Calculated properties

When tetragonal C4Eu3Fe4La [I4mm, tetragonal] is calculated with HISS (remark: another spin order may be lower), the magnetic moment is 25.58 μB/formula unit.
When Y3AlO6 [Cmc21] is calculated with r2SCAN0, the magnetic moment is 0.00 μB/formula unit.